Computed values

When CaAl₂ZrO₆ [R3] is calculated with r2SCAN, the volume of the conventional unit cell (hexagonal axes) is 303.9 Å³ and the number of atoms in the cell is 30.

When Mn4Sb2AsP [P-3m1] is calculated with r2SCAN, the volume of the conventional unit cell is 143.1 Å³ and the number of formula units Z is 1.

We ran PBE on Sr₂RuNbO₆ [P4/mmm] and found that its volume of the conventional unit cell (10 atoms) is 129.7 Å³.

We ran r2SCAN on Ba3CaTe2Se2 [Pm] and found that its volume of the conventional unit cell is 300.0 Å³, its number of formula units Z is 1 and its volume per atom is 37.50 Å³.

When LuCoNi₂B₂ [Cmmm] is calculated with r2SCAN, the volume of the conventional unit cell (Z = 2) is 127.0 Å³.

When Ti₃Al₂O [P4₁32] is calculated with r2SCAN, the volume of the conventional unit cell is 326.4 Å³, the number of atoms in the cell is 24 and the volume per atom is 13.60 Å³.

When Rb2NaLiS2 [P-4m2] is calculated with r2SCAN, the volume of the conventional unit cell is 155.1 Å³ and the number of formula units Z is 1.

We ran r²SCAN+U+rVV10 on La₂NiHfO₆ [P2₁/c] and found that its volume of the conventional unit cell is 258.8 Å³, its number of atoms in the cell is 20 and its volume per atom is 12.94 Å³.